First-principles data

Calculations on Ru2AlSn (Fm-3m, No. 225) with r²SCAN yield a modulus of elasticity in shear of 111 GPa, a Young's modulus (Y) of 285 GPa, a Poisson ratio of 0.28, a calculated density of 9.76 g/cc, an inverse volume compressibility of 216 GPa and a universal anisotropy of 0.01.
With r²SCAN, we obtain for Ti3N2 (R-3c, No. 167) a modulus of elasticity in shear of 143 GPa, a Young's modulus (Y) of 359 GPa, a Poisson ratio of 0.25, a calculated density of 5.12 g/cc, an inverse volume compressibility of 241 GPa and a universal anisotropy of 0.02.
With r2SCAN+rVV10, we obtain for CdTi2O5 (Cmcm) a modulus of elasticity in shear of 51 GPa and a Young's modulus (Y) of 140 GPa.
With r²SCAN, we obtain for Sc3Ni2CuAl3 (P-62m) a modulus of elasticity in shear of 56.9 GPa, a Young's modulus (Y) of 146 GPa, a Poisson ratio of 0.29, a calculated density of 4.59 g/cc, an inverse volume compressibility of 113 GPa and a universal anisotropy of 1.5.
Calculations on zircon-type HoAsO4 with r2SCAN+rVV10 yield a modulus of elasticity in shear of 65 GPa and a Young's modulus (Y) of 170 GPa.
Calculations on Ca2FePdO6 (P21/c, No. 14) with r2SCAN+U yield a modulus of elasticity in shear of 59 GPa.
Calculations on V5O9 (P1, No. 1) with r2SCAN+U yield a modulus of elasticity in shear of 98.0 GPa, a Young's modulus (Y) of 253 GPa, a Poisson ratio of 0.29, a calculated density of 4.66 g/cc, an inverse volume compressibility of 201 GPa and a universal anisotropy of 0.30.
Calculations on Hf4AuGaN2 (P-6m2) with r²SCAN yield a modulus of elasticity in shear of 101 GPa, a Young's modulus (Y) of 255 GPa, a Poisson ratio of 0.26, a calculated density of 13.4 g/cc, an inverse volume compressibility of 179 GPa and a universal anisotropy of 0.02.
With r²SCAN, we obtain for Ca2Os3B5 (C2, No. 5) a modulus of elasticity in shear of 67.9 GPa, a Young's modulus (Y) of 179 GPa, a Poisson ratio of 0.32, a calculated density of 8.38 g/cc, an inverse volume compressibility of 153 GPa and a universal anisotropy of 2.7.
Calculations on HfTi2Ga4 (I4/mmm, No. 139) with r²SCAN yield a modulus of elasticity in shear of 75.5 GPa, a Young's modulus (Y) of 189 GPa, a Poisson ratio of 0.25, a calculated density of 8.03 g/cc, an inverse volume compressibility of 125 GPa and a universal anisotropy of 0.46.
Calculations on Sc2NiAl8 (P4/mmm, No. 123) with r²SCAN yield a modulus of elasticity in shear of 78.0 GPa, a Young's modulus (Y) of 186 GPa, a Poisson ratio of 0.19, a calculated density of 3.35 g/cc, an inverse volume compressibility of 101 GPa and a universal anisotropy of 0.04.
With r²SCAN, we obtain for MoMnIrSi (F-43m, No. 216) a modulus of elasticity in shear of 115 GPa, a Young's modulus (Y) of 297 GPa, a Poisson ratio of 0.29, a calculated density of 11.5 g/cc, an inverse volume compressibility of 238 GPa and a universal anisotropy of 0.07.
Calculations on AsSe2 (C2, No. 5) with r²SCAN yield a modulus of elasticity in shear of 6 GPa and a Young's modulus (Y) of 16 GPa.
Calculations on Ca7FeNb8F48 (P-1, No. 2) with r²SCAN yield a modulus of elasticity in shear of 12 GPa and a Young's modulus (Y) of 21 GPa.
With r²SCAN, we obtain for NbO2 (P-1, No. 2) a modulus of elasticity in shear of 72.1 GPa, a Young's modulus (Y) of 184 GPa, a Poisson ratio of 0.28, a calculated density of 5.42 g/cc, an inverse volume compressibility of 125 GPa and a universal anisotropy of 1.7. Experiment gives NbO2 (I41/a) a density of 5.9 g/cm³ (X-ray). Experiment gives NbO2 (tetragonal, I41/a) a shear modulus of 97.7 GPa (298 K, Hill average from single-crystal constants, ultrasonic pulse), a Poisson's ratio of 0.318 (298 K, Hill average from single-crystal constants, ultrasonic pulse) and a bulk modulus of 235.8 GPa (298 K, adiabatic, Hill average from single-crystal constants, ultrasonic pulse).
Calculations on Na2AgF4 (P21/c, No. 14) with r²SCAN yield a modulus of elasticity in shear of 17 GPa and a Young's modulus (Y) of 45 GPa.
Calculations on YAl2N3 (Cmc21, No. 36) with r²SCAN yield a modulus of elasticity in shear of 82 GPa and a Young's modulus (Y) of 214 GPa.
With r²SCAN, we obtain for YZrAg (Cmcm, No. 63) a modulus of elasticity in shear of 33.9 GPa, a Young's modulus (Y) of 88.6 GPa, a Poisson ratio of 0.31, a calculated density of 6.71 g/cc, an inverse volume compressibility of 76.0 GPa and a universal anisotropy of 0.37.
With r²SCAN, we obtain for HfV4S8 (P63/mmc, No. 194) a modulus of elasticity in shear of 56.5 GPa, a Young's modulus (Y) of 133 GPa, a Poisson ratio of 0.18, a calculated density of 4.63 g/cc, an inverse volume compressibility of 68.1 GPa and a universal anisotropy of 0.08.
Calculations on La9YMg2 (P4/mmm) with r²SCAN yield a modulus of elasticity in shear of 17.5 GPa, a Young's modulus (Y) of 43.2 GPa, a Poisson ratio of 0.23, a calculated density of 5.48 g/cc, an inverse volume compressibility of 26.9 GPa and a universal anisotropy of 0.53.
With r2SCAN+rVV10, we obtain for LaO (Fddd, No. 70) a modulus of elasticity in shear of 28.2 GPa, a Young's modulus (Y) of 73.0 GPa, a Poisson ratio of 0.29, a calculated density of 5.14 g/cc, an inverse volume compressibility of 53.1 GPa and a universal anisotropy of 0.71.
Calculations on MgCr2O2(PO4)2 (P1, No. 1) with r2SCAN+U yield a modulus of elasticity in shear of 69.4 GPa, a Young's modulus (Y) of 175 GPa, a Poisson ratio of 0.26, a calculated density of 3.52 g/cc, an inverse volume compressibility of 119 GPa and a universal anisotropy of 1.1.
With r²SCAN, we obtain for NaBiCr2O8 (I-4m2, No. 119) a modulus of elasticity in shear of 26.6 GPa, a Young's modulus (Y) of 71.6 GPa, a Poisson ratio of 0.35, a calculated density of 4.66 g/cc, an inverse volume compressibility of 75.3 GPa and a universal anisotropy of 5.0.
Calculations on Dy5NiPb3 (P63/mcm, No. 193) with r²SCAN yield a modulus of elasticity in shear of 36.3 GPa, a Young's modulus (Y) of 91.7 GPa, a Poisson ratio of 0.26, a calculated density of 10.3 g/cc, an inverse volume compressibility of 62.9 GPa and a universal anisotropy of 0.14.